* ScTiZn4Al2 (space group P4/mmm): DFT-HSE06 (remark: another spin order may be lower) magnetic moment 1.06 μB per formula unit
* orthorhombic YMg2Au (space group Cmcm): DFT-r2SCAN magnetic moment 0.00 μB per formula unit
* trigonal BiGaTeO6 (space group P-31c): DFT-r2SCAN net moment per formula unit 0.00 μB
* trigonal V5S6 (space group P-31c): DFT-r2SCAN magnetic moment per formula unit 2.00 μB
* Na2CaVCl6 (space group R3): r2SCAN+U net magnetic moment 3.0 μB/formula unit
* tetragonal Mn8Pt7B (space group I4/mmm): DFT-r2SCAN magnetic moment per formula unit 0.00 μB
* orthorhombic ZrCoP (space group Pnma): DFT-r2SCAN total magnetic moment per formula unit 0.00 μB
* orthorhombic Pd3Sn2As (space group Cmc2_1): DFT-r2SCAN total spin moment per formula unit 0.00 μB
* ZnBi2MnO6 (space group R3): DFT-r2SCAN (remark: other calculations of this phase find no net moment) total magnetic moment 3.0 μB/formula unit
* orthorhombic IrF6: r2SCAN+rVV10 magnetic moment per formula unit 0.00 μB
* cubic GdIn3 (space group Pm-3m): DFT (LDA) (remark: in its own antiferromagnetic order) total magnetic moment per formula unit 0.00 μB
* IrSn3 (space group Cmce): DFT-r2SCAN magnetic moment 0.00 μB/formula unit